First-principles data

monoclinic ordered Sn$_{0.5}$Ge$_{0.5}$Bi$_2$Te$_4$ (space group Cm), +3% [010] uniaxial strain by vdW-DF-C09 → E$_{strain}$ 3.884 meV atom⁻¹, uniaxial tensile stress (negative in compression) 1.295 GPa
trigonal tellurium (space group P3$_1$21), +4.5% shear deformation between [0001] and [1$\bar{1}$00] by PBEsol (remark: doubtful: it relaxed to a cell whose proportions differ from the given one's by over 8%) → E$_{strain}$ 9.940 meV atom⁻¹, shear stress σ$_s$ 2.271 GPa
Sn2GePb5 (space group Pm), +3% biaxial strain in the (001) plane by HSE06 (remark: doubtful) → E$_{strain}$ 14.50 meV atom⁻¹
hafnon (hafnium silicate), +1.5% [001] uniaxial strain by PBEsol+SOC → E$_{strain}$ 2.834 meV atom⁻¹, uniaxial tensile stress (negative in compression) 5.552 GPa
tetragonal Ba2 O1 Te1 (space group P4/nmm), +3% shear deformation between [001] and [100] by PET-OMAD-S (machine-learned potential) → E$_{strain}$ 0.978 meV atom⁻¹, shear stress σ$_s$ 0.327 GPa
MgBe2SeS2 (space group Cc), -2.4% uniaxial strain along [001] by PBEsol → E$_{strain}$ 3.038 meV atom⁻¹, uniaxial tensile stress (negative in compression) -2.288 GPa
tetragonal Ag6 Ge1 O8 S1 (space group I4$_1$/amd), +1% (001) biaxial strain by r2SCAN → E$_{strain}$ 0.469 meV atom⁻¹, mean in-plane stress (negative in compression) 0.742 GPa
orthorhombic Ga4 Ti3 (space group Immm), +1% [100] uniaxial strain by PET-OMAD-S (machine-learned potential) → E$_{strain}$ 0.492 meV atom⁻¹, uniaxial tensile stress (negative in compression) 1.038 GPa
rhombohedral ordered In$_{0.4}$Ga$_{0.2}$Al$_{0.4}$N (space group R3m), -1% [1$\bar{1}$00] uniaxial strain by SevenNet-0 (machine-learned potential) → E$_{strain}$ 0.820 meV atom⁻¹, uniaxial tensile stress (negative in compression) -2.013 GPa
tetragonal magnesium boron nitride (space group P4/mmm), +2.4% uniaxial deformation along [110], cell otherwise fixed by MS1 → E$_{strain}$ 3.109 meV atom⁻¹, uniaxial tensile stress (negative in compression) 4.204 GPa
NiAs-type magnesium selenide (space group P6$_3$/mmc), +3% biaxial (0001) strain at constant perpendicular cell length by r2SCAN → E$_{strain}$ 18.06 meV atom⁻¹, mean in-plane stress (negative in compression) 4.469 GPa
hexagonal ordered Cd$_{0.5}$Zn$_{0.5}$S$_{0.5}$Se$_{0.5}$ (space group P6$_3$mc), +2% biaxial (10$\bar{1}$0) strain at constant perpendicular cell length by r2SCAN → E$_{strain}$ 7.780 meV atom⁻¹, mean in-plane stress (negative in compression) 2.713 GPa
tetragonal digallium pentatelluride (space group I4/m), +1.5% [100] uniaxial strain by PBEsol → E$_{strain}$ 0.730 meV atom⁻¹, uniaxial tensile stress (negative in compression) 0.657 GPa
trigonal Al3 In3 N1 P5 (space group P3m1), +1.5% uniaxial deformation along [1$\bar{1}$00], cell otherwise fixed by r2SCANh → E$_{strain}$ 2.357 meV atom⁻¹, uniaxial tensile stress (negative in compression) 2.314 GPa
monoclinic Cd3 Hg3 Se2 Te4 (space group Cm), -1.2% [010] uniaxial strain by r2SCAN+rVV10 → E$_{strain}$ 0.556 meV atom⁻¹, uniaxial tensile stress (negative in compression) -0.460 GPa
alpha-beryllium oxide, +3.6% [1$\bar{1}$00] uniaxial strain by r2SCAN → E$_{strain}$ 10.65 meV atom⁻¹, uniaxial tensile stress (negative in compression) 14.08 GPa